Sr$_3$EuO$_4$ (Pm-3m) by r²SCAN => unit cell volume 135.7 Å³, number of atoms in the cell 8
ScTaP2 (R-3m) by TM => unit cell volume (hexagonal axes) 201.7 Å³, number of formula units Z 3